Calculated properties

Crystal	Symmetry	System	Theory	Result
Nb3Ru5B2	P4/mbm	(210) surface, ending in Nb over Nb and NbRu3	r2SCAN	work function Φ 4.4 eV
ScIr6Ga5	Immm, #71	-	r2SCAN	heat of formation -0.6 eV per atom
CaMgO2	Pnma, #62	hole carriers	HSE06 + SOC	S at carrier concentration 1e+18 cm⁻³ and T = 900 K 797 μV/K; S at carrier concentration 1e+19 cm⁻³ and T = 900 K 599 μV/K; S at carrier concentration 1e+20 cm⁻³ and T = 900 K 401 μV/K; S at carrier concentration 1e+21 cm⁻³ and T = 900 K 204 μV/K
C2H12N6O8S2Zn	I-42d, #122	-	HSE06	electronic contribution to the dielectric constant 2.30; refractive index (RI) 1.52; Δn 0.003; normal-incidence reflectance below the band gap 0.042; high-frequency polarizability α∞ 22.6 Å³ per formula unit